r²SCAN with HSE06 band edges gives N on O's site in AgMnO4 (P21/c) (site 4e at 0.42 0.62 0.84) (remark: further charges may be stable) a zero phonon line (hole capture at charge -1) of 0.93 eV, a relaxation energy (hole capture at charge -1) of 0.08 eV, an emission peak if radiative (hole capture at charge -1) of 0.85 eV and an emission width at 300 K (hole capture at charge -1) of 0.15 eV.
r²SCAN with HSE06 band edges predicts that Cl on O's site in Ti3Sn7O20 (Cmmm) (site 8o at 0.2 0 0.3) (remark: further charges may be stable) has a zero phonon line (hole capture at charge 0) of 3.16 eV, a relaxation energy (hole capture at charge 0) of 0.69 eV, a mean phonon energy (hole capture at charge 0) of 80 meV, a lower bound on the Huang Rhys factor (hole capture at charge 0) of 8.6, a classical barrier to nonradiative capture (hole capture at charge 0) of 2.21 eV and an emission peak if radiative (hole capture at charge 0) of 2.47 eV.
r²SCAN+rVV10 with HSE06 band edges predicts that a Cd interstitial in ordered Hg0.5Cd0.5Te (Pmn21, orthorhombic) (remark: further charges may be stable) has a zero phonon line (hole capture at charge +1) of 0.45 eV, a relaxation energy (hole capture at charge +1) of 0.04 eV, an emission peak if radiative (hole capture at charge +1) of 0.41 eV and an emission width at 300 K (hole capture at charge +1) of 0.11 eV.
r²SCAN with HSE06 band edges predicts that a Ni-for-Nb substitution in potassium triniobate (Cmcm, orthorhombic) (8f site at (0, 0.37, 0.06)) (remark: further charges may be stable) has a zero phonon line (electron capture at charge +1) of 2.38 eV, a relaxation energy (electron capture at charge +1) of 1.25 eV, a mean phonon energy (electron capture at charge +1) of 70 meV and an emission width at 300 K (electron capture at charge +1) of 0.74 eV.
r²SCAN with HSE06 band edges predicts that the O vacancy in MgTi2O10P2 (P21/c, monoclinic) (Wyckoff position 4e at (0.23, 0.16, 1.0)) (remark: further charges may be stable) has a zero phonon line (hole capture at charge +1) of 3.59 eV, a mean phonon energy (hole capture at charge +1) of 90 meV and an emission peak if radiative (hole capture at charge +1) of 2.65 eV.
r²SCAN with HSE06 band edges predicts that a F-for-O substitution in H-lanthanum borate (P21/m, monoclinic) (Wyck. 4f, x/a = 0.34, y/b = 0.02, z/c = 0.67) has a zero phonon line (hole capture at charge -1) of 4.36 eV, a relaxation energy (hole capture at charge -1) of 1.49 eV, a mean phonon energy (hole capture at charge -1) of 82 meV, a lower bound on the Huang Rhys factor (hole capture at charge -1) of 18.1, a classical barrier to nonradiative capture (hole capture at charge -1) of 1.38 eV and an emission peak if radiative (hole capture at charge -1) of 2.87 eV.
r²SCAN with HSE06 band edges gives C on N's site in AlN (P42/mnm) (remark: further charges may be stable) a zero phonon line (electron capture at charge 0) of 3.18 eV.
r²SCAN with HSE06 band edges predicts that a Ti interstitial defect in zinc-blende cadmium(II) sulfide (F-43m, cubic) (remark: further charges may be stable) has a zero phonon line (hole capture at charge +2) of 1.16 eV, a relaxation energy (hole capture at charge +2) of 0.65 eV, a mean phonon energy (hole capture at charge +2) of 33 meV, a lower bound on the Huang Rhys factor (hole capture at charge +2) of 19.6 and an emission peak if radiative (hole capture at charge +2) of 0.52 eV.
r²SCAN with HSE06 band edges gives Zn on the Sn site in wurtz-kesterite SnZnLi2Se4 (remark: further charges may be stable) a zero phonon line (electron capture at charge -1) of 1.10 eV, a relaxation energy (electron capture at charge -1) of 0.60 eV, a mean phonon energy (electron capture at charge -1) of 24 meV, a lower bound on the Huang Rhys factor (electron capture at charge -1) of 25.3, a classical barrier to nonradiative capture (electron capture at charge -1) of 0.11 eV and an emission peak if radiative (electron capture at charge -1) of 0.50 eV.
DD-RSH-CAM predicts that a H interstitial defect in layered perovskite lanthanum dititanate (P21, monoclinic) has a zero phonon line (hole capture at charge 0) of 4.38 eV, a relaxation energy (hole capture at charge 0) of 1.24 eV, a mean phonon energy (hole capture at charge 0) of 87 meV, a lower bound on the Huang Rhys factor (hole capture at charge 0) of 14.2 and an emission peak if radiative (hole capture at charge 0) of 3.14 eV.
r²SCAN+rVV10 with HSE06 band edges predicts that a F-for-Te substitution in Ba2Ge2Te5 (Pna21, orthorhombic) (position 4a, x/a = 0.08, y/b = 0.7, z/c = 0.55) has a zero phonon line (electron capture at charge 0) of 1.03 eV and a relaxation energy (electron capture at charge 0) of 0.88 eV.
r²SCAN with HSE06 band edges predicts that the O vacancy in inverse spinel zinc orthostannate (Imma, orthorhombic) (site multiplicity 8, Wyckoff letter h, frac. coords 0 0.02 0.23) (remark: further charges may be stable) has a zero phonon line (hole capture at charge +1) of 1.94 eV, a relaxation energy (hole capture at charge +1) of 0.98 eV, a mean phonon energy (hole capture at charge +1) of 42 meV, a lower bound on the Huang Rhys factor (hole capture at charge +1) of 23.2, a classical barrier to nonradiative capture (hole capture at charge +1) of 0.24 eV and an emission peak if radiative (hole capture at charge +1) of 0.96 eV.
r²SCAN+rVV10 with HSE06 band edges predicts that the Te vacancy in HgCu2SiTe3S (Cm, monoclinic) (position 2a, x/a = 0.64, y/b = 0, z/c = 0.19) has a zero phonon line (hole capture at charge -1) of 0.57 eV, a relaxation energy (hole capture at charge -1) of 0.13 eV, a mean phonon energy (hole capture at charge -1) of 19 meV, a classical barrier to nonradiative capture (hole capture at charge -1) of 0.36 eV, an emission peak if radiative (hole capture at charge -1) of 0.44 eV and an emission width at 300 K (hole capture at charge -1) of 0.20 eV.
r²SCAN with HSE06 band edges gives a H interstitial defect in BaZn2As2O8 (P21/c, monoclinic) a zero phonon line (hole capture at charge -1) of 3.36 eV, a relaxation energy (hole capture at charge -1) of 1.49 eV, a mean phonon energy (hole capture at charge -1) of 42 meV, a lower bound on the Huang Rhys factor (hole capture at charge -1) of 35.2, a classical barrier to nonradiative capture (hole capture at charge -1) of 0.59 eV and an emission peak if radiative (hole capture at charge -1) of 1.88 eV.
r²SCAN with HSE06 band edges predicts that a K-for-Ba substitution in barium sulfate (Pnma, orthorhombic) (remark: further charges may be stable) has a zero phonon line (electron capture at charge 0) of 6.58 eV, a relaxation energy (electron capture at charge 0) of 1.39 eV, a mean phonon energy (electron capture at charge 0) of 75 meV, a classical barrier to nonradiative capture (electron capture at charge 0) of 4.87 eV, an emission peak if radiative (electron capture at charge 0) of 5.20 eV and an emission width at 300 K (electron capture at charge 0) of 0.80 eV.
r²SCAN with HSE06 band edges predicts that a Mn-for-Zr substitution in Ruddlesden–Popper Zr2Ba3O7 (remark: further charges may be stable) has a zero phonon line (hole capture at charge -1) of 2.80 eV, a relaxation energy (hole capture at charge -1) of 1.08 eV, a mean phonon energy (hole capture at charge -1) of 67 meV, a lower bound on the Huang Rhys factor (hole capture at charge -1) of 16.0, a classical barrier to nonradiative capture (hole capture at charge -1) of 0.69 eV and an emission peak if radiative (hole capture at charge -1) of 1.72 eV.
r²SCAN with HSE06 band edges predicts that a Pb-for-Bi substitution in YBiP2O8 (I-4m2, tetragonal) has a zero phonon line (electron capture at charge 0) of 4.76 eV, a relaxation energy (electron capture at charge 0) of 1.05 eV, a mean phonon energy (electron capture at charge 0) of 77 meV, a lower bound on the Huang Rhys factor (electron capture at charge 0) of 13.6 and an emission peak if radiative (electron capture at charge 0) of 3.71 eV.
r²SCAN with HSE06 band edges predicts that a C-for-As substitution in MgBaAsF (P4/nmm, tetragonal) has a zero phonon line (hole capture at charge -1) of 1.19 eV, a relaxation energy (hole capture at charge -1) of 0.41 eV, a mean phonon energy (hole capture at charge -1) of 37 meV, a lower bound on the Huang Rhys factor (hole capture at charge -1) of 11.0, a classical barrier to nonradiative capture (hole capture at charge -1) of 0.37 eV and an emission peak if radiative (hole capture at charge -1) of 0.78 eV.
r²SCAN+rVV10 with HSE06 band edges predicts that an I-for-Te substitution in AlAuTe2 (P42/m, tetragonal) has a zero phonon line (hole capture at charge -1) of 1.24 eV, a relaxation energy (hole capture at charge -1) of 0.36 eV, a mean phonon energy (hole capture at charge -1) of 19 meV, a classical barrier to nonradiative capture (hole capture at charge -1) of 0.55 eV, an emission peak if radiative (hole capture at charge -1) of 0.88 eV and an emission width at 300 K (hole capture at charge -1) of 0.33 eV.
r²SCAN with HSE06 band edges gives a C-for-O substitution in PrLiO2 (P21/c, monoclinic) (Wyckoff position 4e at (0.41, 0.24, 0.98)) (remark: further charges may be stable) a zero phonon line (hole capture at charge 0) of 2.48 eV, a relaxation energy (hole capture at charge 0) of 1.49 eV, a mean phonon energy (hole capture at charge 0) of 27 meV, a lower bound on the Huang Rhys factor (hole capture at charge 0) of 54.5, a classical barrier to nonradiative capture (hole capture at charge 0) of 0.16 eV and an emission peak if radiative (hole capture at charge 0) of 0.99 eV.
r²SCAN with HSE06 band edges predicts that O vacancy in Lu3Ga5O12 (Ia-3d) (remark: further charges may be stable) has a zero phonon line (hole capture at charge +1) of 2.70 eV, a relaxation energy (hole capture at charge +1) of 1.31 eV, a mean phonon energy (hole capture at charge +1) of 42 meV, a lower bound on the Huang Rhys factor (hole capture at charge +1) of 31.0, a classical barrier to nonradiative capture (hole capture at charge +1) of 0.37 eV and an emission peak if radiative (hole capture at charge +1) of 1.39 eV.
r²SCAN+rVV10 with HSE06 band edges gives the H vacancy in C20H44Li2N4 (P-1, triclinic) (on the 2i (0.46, 0.12, 0.08) site) (remark: further charges may be stable) a zero phonon line (hole capture at charge -1) of 2.51 eV, a relaxation energy (hole capture at charge -1) of 0.79 eV, a mean phonon energy (hole capture at charge -1) of 110 meV, a lower bound on the Huang Rhys factor (hole capture at charge -1) of 7.2, a classical barrier to nonradiative capture (hole capture at charge -1) of 0.95 eV and an emission peak if radiative (hole capture at charge -1) of 1.73 eV.
r²SCAN with HSE06 band edges gives Al on Mg's site in MgMoO4·H2O (P-1) (remark: further charges may be stable) a zero phonon line (hole capture at charge 0) of 4.87 eV, a relaxation energy (hole capture at charge 0) of 0.49 eV, a mean phonon energy (hole capture at charge 0) of 106 meV, a lower bound on the Huang Rhys factor (hole capture at charge 0) of 4.7, a classical barrier to nonradiative capture (hole capture at charge 0) of 9.71 eV and an emission peak if radiative (hole capture at charge 0) of 4.38 eV.
r²SCAN with HSE06 band edges predicts that a Li-for-Mg substitution in magnesium orthosilicate (P-3m1, trigonal) (Wyck. 3f, x/a = 0.5, y/b = 0, z/c = 0.5) (remark: further charges may be stable) has a zero phonon line (electron capture at charge 0) of 4.79 eV, a relaxation energy (electron capture at charge 0) of 1.38 eV, a mean phonon energy (electron capture at charge 0) of 78 meV, a lower bound on the Huang Rhys factor (electron capture at charge 0) of 17.7, a classical barrier to nonradiative capture (electron capture at charge 0) of 2.10 eV and an emission peak if radiative (electron capture at charge 0) of 3.41 eV.
r²SCAN with HSE06 band edges predicts that a Fe-for-Mg substitution in Mg2Ge3O8 (C2/m, monoclinic) has a zero phonon line (hole capture at charge 0) of 3.23 eV, a relaxation energy (hole capture at charge 0) of 0.88 eV, a mean phonon energy (hole capture at charge 0) of 77 meV, a lower bound on the Huang Rhys factor (hole capture at charge 0) of 11.5, a classical barrier to nonradiative capture (hole capture at charge 0) of 1.56 eV and an emission peak if radiative (hole capture at charge 0) of 2.35 eV.
r²SCAN with HSE06 band edges gives the Sn vacancy in V2SnSrO8 (C2/c, monoclinic) (remark: further charges may be stable) a zero phonon line (hole capture at charge -2) of 2.88 eV, a relaxation energy (hole capture at charge -2) of 1.13 eV, a mean phonon energy (hole capture at charge -2) of 54 meV, a lower bound on the Huang Rhys factor (hole capture at charge -2) of 21.2, a classical barrier to nonradiative capture (hole capture at charge -2) of 0.67 eV and an emission peak if radiative (hole capture at charge -2) of 1.74 eV.
r²SCAN with HSE06 band edges gives P on N's site in w-BN (P63mc) a zero phonon line (electron capture at charge +1) of 5.89 eV, a relaxation energy (electron capture at charge +1) of 0.36 eV, a mean phonon energy (electron capture at charge +1) of 135 meV, a lower bound on the Huang Rhys factor (electron capture at charge +1) of 2.7, a classical barrier to nonradiative capture (electron capture at charge +1) of 21.33 eV and an emission peak if radiative (electron capture at charge +1) of 5.53 eV.
r²SCAN with HSE06 band edges predicts that Si on V's site in YVO4 (I41/amd) (remark: further charges may be stable) has a zero phonon line (electron capture at charge 0) of 2.94 eV, a relaxation energy (electron capture at charge 0) of 1.09 eV, a mean phonon energy (electron capture at charge 0) of 62 meV, a lower bound on the Huang Rhys factor (electron capture at charge 0) of 17.5, a classical barrier to nonradiative capture (electron capture at charge 0) of 0.79 eV and an emission peak if radiative (electron capture at charge 0) of 1.85 eV.
r²SCAN with HSE06 band edges gives a Br-for-S substitution in FePS (P21/c, monoclinic) a zero phonon line (hole capture at charge 0) of 0.78 eV, a relaxation energy (hole capture at charge 0) of 0.17 eV, a mean phonon energy (hole capture at charge 0) of 40 meV, a lower bound on the Huang Rhys factor (hole capture at charge 0) of 4.3, a classical barrier to nonradiative capture (hole capture at charge 0) of 0.53 eV and an emission peak if radiative (hole capture at charge 0) of 0.60 eV.
r²SCAN with HSE06 band edges predicts that N on O's site in BaZn(BO3)F (P-6) has a zero phonon line (hole capture at charge -1) of 2.77 eV, a relaxation energy (hole capture at charge -1) of 1.17 eV, a mean phonon energy (hole capture at charge -1) of 67 meV, a lower bound on the Huang Rhys factor (hole capture at charge -1) of 17.4, a classical barrier to nonradiative capture (hole capture at charge -1) of 0.55 eV and an emission peak if radiative (hole capture at charge -1) of 1.60 eV.
r²SCAN with HSE06 band edges predicts that Sr on the Mg site in Mg2SrS3 (P-3m1, trigonal) has a zero phonon line (electron capture at charge +1) of 3.37 eV, a relaxation energy (electron capture at charge +1) of 0.94 eV, a mean phonon energy (electron capture at charge +1) of 30 meV, a lower bound on the Huang Rhys factor (electron capture at charge +1) of 31.7, a classical barrier to nonradiative capture (electron capture at charge +1) of 1.55 eV and an emission peak if radiative (electron capture at charge +1) of 2.42 eV.
r²SCAN with HSE06 band edges gives a F-for-O substitution in scandium vanadate (Cmcm, orthorhombic) (8f site at (0, 0.24, 0.04)) (remark: further charges may be stable) a zero phonon line (hole capture at charge 0) of 3.35 eV, a relaxation energy (hole capture at charge 0) of 1.14 eV, a mean phonon energy (hole capture at charge 0) of 84 meV, a lower bound on the Huang Rhys factor (hole capture at charge 0) of 13.6, a classical barrier to nonradiative capture (hole capture at charge 0) of 1.06 eV and an emission peak if radiative (hole capture at charge 0) of 2.21 eV.